DFT results

Ba<sub>2</sub>TiGe<sub>2</sub> [Ibam] was studied in r2SCAN meta-GGA, where its total magnetic moment equals 0.00 μB/formula unit.
Within r2SCAN meta-GGA, Li<sub>2</sub>PaUN<sub>4</sub> [I-4m2] is found to have a net magnetic moment of 1.00 μB/formula unit.
CsHf<sub>2</sub>Ge<sub>2</sub>As<sub>2</sub> [I4/mmm] was studied in r2SCAN+rVV10, where its magnetic moment equals 0.00 μB/formula unit.
MnHfO3 [Ibca] was studied in r2SCAN+U, where its magnetic moment equals 0.00 μB/formula unit.
Within r2SCAN+rVV10, yttrium metaborate [C2/c] is found to have a total spin moment of 0.00 μB per formula unit.
Fe<sub>6</sub>Ge<sub>2</sub>Si [P-62m] was studied in r2SCAN meta-GGA, where its total magnetic moment equals 13.16 μB per formula unit.
LuZn<sub>8</sub>Co<sub>15</sub>S<sub>32</sub> [R-3m] was studied in r2SCAN meta-GGA, where its total spin moment per formula unit equals 0.00 μB.
MnCoF<sub>4</sub> [P-4m2] was studied in r2SCAN meta-GGA, where its magnetic moment per formula unit equals 0.00 μB.
niobium phosphide [I4<sub>1</sub>md] was studied in r2SCAN meta-GGA, where its total spin moment equals 0.00 μB/formula unit.
Cu<sub>3</sub>Fe<sub>2</sub>CoO<sub>6</sub> [C2/m] was studied in r2SCAN meta-GGA (remark: another spin order may be lower), where its total magnetic moment per formula unit equals 13.16 μB.
Within r2SCAN+rVV10, BiGaGe<sub>2</sub>Te<sub>6</sub> [R3] is found to have a magnetic moment per formula unit of 0.00 μB.
Mg<sub>6</sub>Zr<sub>2</sub>H [P3m1] was studied in r2SCAN meta-GGA (remark: the magnetic order is undecided), where its magnetic moment equals 0.00 μB per formula unit.
Within r2SCAN+rVV10, ErTl<sub>7</sub> [P4/mmm] (remark: 4f moments left out) is found to have a total spin moment per formula unit of 0.00 μB.
BaRuGe [P4/nmm] was studied in GGA-PBE, where its net magnetic moment equals 0.00 μB per formula unit.
Within GGA-PBEsol, Y<sub>2</sub>Mn<sub>3</sub>NiSi<sub>4</sub> [P-4m2] (remark: another spin order may be lower) is found to have a total magnetic moment of 3.3 μB per formula unit.
half-Heusler MgAuSn [F-43m] was studied in r2SCAN meta-GGA, where its magnetic moment equals 0.00 μB/formula unit.
Within r2SCAN meta-GGA, Fe<sub>4</sub>CoBi<sub>2</sub> [I4/mcm] is found to have a magnetic moment of 13.17 μB/formula unit.
Within r2SCAN meta-GGA, LaNiRhAs2 [P4/nmm] is found to have a total spin moment per formula unit of 0.00 μB.
Within HSE06 hybrid DFT, AlSe [P63/mmc] is found to have a net magnetic moment of 0.00 μB/formula unit.
Within r2SCAN meta-GGA, Ag2CdGeS4 [Pna21] is found to have a total magnetic moment of 0.00 μB per formula unit.
CuV2O6 [P-1] was studied in GGA-PBEsol, where its total magnetic moment equals 0.00 μB per formula unit.
NbO(AsO4) [P4/n] was studied in HSE06 hybrid DFT, where its net magnetisation per formula unit equals 0.00 Bohr magnetons.
Within r2SCAN meta-GGA, Ba<sub>3</sub>As<sub>14</sub> [R-3m] is found to have a net magnetic moment of 0.00 μB per formula unit.
Within mBEEF, ScInGaCrO<sub>6</sub> [R3] (remark: another spin order may be lower) is found to have a net magnetic moment of 3.0 μB/formula unit.